Calculations on Ru2PtNi (Pmmm, no. 47) with GGA-PBEsol yield a lowest optical phonon at the zone centre (negative if imaginary) of 133.7 cm⁻¹, a mean linear thermal expansion coefficient at 300 K of 8.119 10⁻⁶/K, a mean Grüneisen parameter at 300 K of 2.342, a heat capacity at constant pressure at 300 K of 99.84 J/(mol K) and an entropy at 298.15 K of 130.84 J/(mol K). With r²SCAN+rVV10, we obtain for amorphous Si:H (7 at.% H, ρ = 2.303 g/cm³) (remark: a learned potential made the glass) a vibrational entropy at 300 K of 2.38 k_B per atom and a zero-point energy of 68.6 meV/atom.